DFT results

## intermetallic MgRh6Cu [C2/m, No. 12]
r²SCAN results
volume of the unit cell: 218.9 Å³
number of atoms in the cell: 16

## RbKO [R-3m]
HSE06 results
unit-cell volume (hexagonal axes, 18 atoms): 434.0 Å³

## lanthanum ruthenium silicide (LaRuSi) [P4/nmm, No. 129]
r²SCAN results
unit-cell volume: 129.7 Å³
number of formula units Z: 2
volume per atom: 21.62 Å³

## LiSbF2Br2 [Pmn21]
PBE+D3(BJ) results
unit cell volume: 238.2 Å³
number of formula units Z: 2

## scandium indium nitride (Sc2InN3) [C2/m, No. 12]
PET-OMAD-S (machine-learned potential) results
unit cell volume (Z = 4): 278.9 Å³
volume per atom: 11.62 Å³

## YNi2SiAs [Fmm2, No. 42]
r²SCAN results
conventional cell volume: 304.6 Å³
number of formula units Z: 4

## ZrTiFe2Ir2Ga2 [I-4]
PET-OMat-S (machine-learned potential) results
volume of the unit cell: 458.9 Å³
number of formula units Z: 4

## intermetallic AuAg [I4_1/amd, No. 141]
MS1 results
cell volume V (8 atoms): 135.4 Å³
volume per atom: 16.93 Å³